Simulation summary

InHg2AgTe4 in #121, (001)-oriented surface
functional: the study of adsorption in HSE06 (starting from r2SCAN+rVV10's structures)
adsorption energy of O by HSE06: 2.12 eV
adsorption energy of S by HSE06: 0.81 eV
adsorption energy of O less that of S by HSE06: 1.31 eV